Simulation summary

compound & symmetry & method & result \\
\hline
orthorhombic Cu1 Te2 Y1 & Pnma, orthorhombic & r2SCAN+rVV10 shifted to the HSE06 gap & refractive index at 589 nm (along a) 4.07; refractive index at 589 nm (along b) 4.44; refractive index at 589 nm (along c) 4.64 \\
triclinic Na$_{2}$B$_{2}$O$_{4}$(OH)$_{4}$·6H$_{2}$O & P$\bar{1}$, triclinic & r2SCAN+rVV10 shifted to the HSE06 gap & refractive index at 589 nm (at 25° from c) 1.46; refractive index at 589 nm (at 3° from b) 1.47; refractive index at 589 nm (at 27° from a) 1.54 \\
rhombohedral Ca2 Mn1 O6 Pu1 & R$\bar{3}$, rhombohedral & r2SCAN+U shifted to the HSE06 gap & refractive index at 589 nm (across c) 3.25; refractive index at 589 nm (along c) 3.07 \\
monoclinic Hg3 Rb2 Te2 & C2/m, monoclinic & r2SCAN+rVV10 shifted to the HSE06 gap & refractive index at 589 nm (at 26° from a) 3.01; refractive index at 589 nm (along b) 3.84; refractive index at 589 nm (at 36° from c) 4.17 \\
C13H8Cu2N2O5 & C2/c & r2SCAN+rVV10 shifted to the HSE06 gap & refractive index at 589 nm (at 35° from c) 1.74; refractive index at 589 nm (along b) 1.79; refractive index at 589 nm (at 41° from a) 1.96 \\
monoclinic Ca1 F5 Sb1 & Cc, monoclinic & r2SCAN shifted to the HSE06 gap & refractive index at 589 nm (at 29° from c) 1.53; refractive index at 589 nm (at 47° from a) 1.59; refractive index at 589 nm (along b) 1.60 \\
NaWF6 & P-1 & r2SCAN+U+rVV10 shifted to the HSE06 gap & refractive index at 589 nm (at 26° from a) 1.56; refractive index at 589 nm (at 46° from c) 1.58; refractive index at 589 nm (at 44° from c) 1.60 \\
orthorhombic Ca1 Co1 O4 Sn1 & Imma, orthorhombic & r2SCAN+U shifted to the HSE06 gap & refractive index at 589 nm (along a) 1.90; refractive index at 589 nm (along b) 1.94; refractive index at 589 nm (along c) 1.92 \\
monoclinic Ca2 F6 Zn1 & P2$_{1}$/c, monoclinic & r2SCAN shifted to the HSE06 gap & refractive index at 589 nm (at 10° from c) 1.44; refractive index at 589 nm (along b) 1.46; refractive index at 589 nm (at 19° from a) 1.46 \\
K2Cd2O3 & P21/c & r2SCAN shifted to the HSE06 gap & refractive index at 589 nm (nearly perpendicular to the ab plane) 2.16; refractive index at 589 nm (along b) 2.26; refractive index at 589 nm (at 5° from a) 2.27 \\
monoclinic Ce2 La1 Rb3 Se6 & C2/m, monoclinic & r2SCAN+rVV10 shifted to the HSE06 gap & refractive index at 589 nm (perpendicular to the ab plane) 2.03; refractive index at 589 nm (along b) 2.14; refractive index at 589 nm (along a) 2.14 \\
tetragonal Br2 F4 Na1 Sb1 & P4$_{2}$/m, tetragonal & r2SCAN shifted to the HSE06 gap & refractive index at 589 nm (across c) 1.68; refractive index at 589 nm (along c) 1.54 \\
monoclinic Br1 Cl2 Y2 & C2/m, monoclinic & r2SCAN+rVV10 shifted to the HSE06 gap & refractive index at 589 nm (at 9° from a) 1.78; refractive index at 589 nm (along b) 2.57; refractive index at 589 nm (nearly perpendicular to the ab plane) 2.78 \\
orthorhombic O4 Rb5 Sm1 & Pmmn, orthorhombic & r2SCAN+rVV10 shifted to the HSE06 gap & refractive index at 589 nm (along a) 1.76; refractive index at 589 nm (along b) 1.76; refractive index at 589 nm (along c) 1.73 \\
orthorhombic Bi2 In1 Nb1 O7 & Imma, orthorhombic & r2SCAN shifted to the HSE06 gap & refractive index at 589 nm (along a) 2.61; refractive index at 589 nm (along b) 2.54; refractive index at 589 nm (along c) 2.52 \\
monoclinic Co3 F4 O2 & P2$_{1}$/c, monoclinic & r2SCAN+U shifted to the HSE06 gap & refractive index at 589 nm (at 48° from c) 2.07; refractive index at 589 nm (at 23° from a) 2.42; refractive index at 589 nm (along b) 2.59 \\
triclinic F4 Zr1 & P$\bar{1}$, triclinic & r2SCAN shifted to the HSE06 gap & refractive index at 589 nm (at 59° from c) 1.58; refractive index at 589 nm (at 36° from a) 1.61; refractive index at 589 nm (at 44° from b) 1.63 \\
monoclinic F7 Pa1 Pb1 & P2$_{1}$/m, monoclinic & r2SCAN shifted to the HSE06 gap & refractive index at 589 nm (along b) 1.72; refractive index at 589 nm (at 15° from a) 1.72; refractive index at 589 nm (at 18° from c) 1.73 \\
rhombohedral Bi4 S3 Te3 & R3m, rhombohedral & r2SCAN+rVV10 shifted to the HSE06 gap & refractive index at 589 nm (across c) 6.06; refractive index at 589 nm (along c) 5.09 \\
tetragonal Ce1 La1 Li2 O2 Se2 & P4mm, tetragonal & r2SCAN shifted to the HSE06 gap & refractive index at 589 nm (across c) 2.16; refractive index at 589 nm (along c) 2.10 \\
monoclinic As1 Ba4 Bi1 I2 & P2/m, monoclinic & r2SCAN+rVV10 shifted to the HSE06 gap & refractive index at 589 nm (along b) 2.79; refractive index at 589 nm (along c) 2.83; refractive index at 589 nm (perpendicular to the bc plane) 2.88 \\
triclinic C$_{12}$H$_{16}$O$_{6}$ & P$\bar{1}$, triclinic & r2SCAN+rVV10 shifted to the HSE06 gap & refractive index at 589 nm (at 44° from c) 1.54; refractive index at 589 nm (at 51° from c) 1.56; refractive index at 589 nm (at 35° from a) 1.66 \\
monoclinic Cd1 K2 S4 Zn2 & C2/m, monoclinic & r2SCAN shifted to the HSE06 gap & refractive index at 589 nm (nearly perpendicular to the ab plane) 2.20; refractive index at 589 nm (at 5° from a) 2.27; refractive index at 589 nm (along b) 2.29 \\
orthorhombic O8 U3 & Cmmm, orthorhombic & r2SCAN+U shifted to the HSE06 gap & refractive index at 589 nm (along a) 2.19; refractive index at 589 nm (along b) 2.39; refractive index at 589 nm (along c) 2.35 \\
monoclinic Cl6 Cs1 Na1 Os1 & C2, monoclinic & r2SCAN+rVV10 shifted to the HSE06 gap & refractive index at 589 nm (at 27° from c) 1.81; refractive index at 589 nm (at 29° from a) 1.86; refractive index at 589 nm (along b) 1.89 \\
monoclinic S6 Sr2 Tl3 U1 & C2/m, monoclinic & r2SCAN+rVV10 shifted to the HSE06 gap & refractive index at 589 nm (at 3° from a) 2.57; refractive index at 589 nm (along b) 2.59; refractive index at 589 nm (nearly perpendicular to the ab plane) 2.71 \\
monoclinic C$_{8}$H$_{20}$F$_{4}$O$_{4}$Te & P2$_{1}$, monoclinic & r2SCAN+rVV10 shifted to the HSE06 gap & refractive index at 589 nm (along b) 1.55; refractive index at 589 nm (at 8° from a) 1.56; refractive index at 589 nm (nearly perpendicular to the ab plane) 1.58 \\
tetragonal Bi4 Br2 O9 Po2 & P4mm, tetragonal & r2SCAN+rVV10 shifted to the HSE06 gap & refractive index at 589 nm (across c) 2.57; refractive index at 589 nm (along c) 2.42 \\
rhombohedral Cd1 Ga1 S1 Sb1 & R3m, rhombohedral & r2SCAN+rVV10 shifted to the HSE06 gap & refractive index at 589 nm (across c) 3.41; refractive index at 589 nm (along c) 3.21 \\
tetragonal B2 H8 Mn1 & P$\bar{4}$n2, tetragonal & r2SCAN shifted to the HSE06 gap & refractive index at 589 nm (across c) 1.72; refractive index at 589 nm (along c) 1.74 \\
tetragonal In2 Mg1 Te4 & I$\bar{4}$, tetragonal & r2SCAN shifted to the HSE06 gap+SOC & refractive index at 589 nm (across c) 3.31; refractive index at 589 nm (along c) 3.28 \\
monoclinic Cs1 La1 O8 S2 & P2$_{1}$/c, monoclinic & r2SCAN shifted to the HSE06 gap & refractive index at 589 nm (perpendicular to the bc plane) 1.60; refractive index at 589 nm (along c) 1.62; refractive index at 589 nm (along b) 1.63 \\